Computed values

ZnInAlTe2Se2 (space group P1); r2SCAN+rVV10; C45 -0.1 GPa; C46 0.6 GPa; C56 0.7 GPa
Ba2Ni5Si4 (space group C2/m); DFT (r2SCAN); C44 32.7 GPa; C55 31.2 GPa; C66 14.6 GPa; C15 -5.8 GPa; C25 -12.2 GPa; C35 5.0 GPa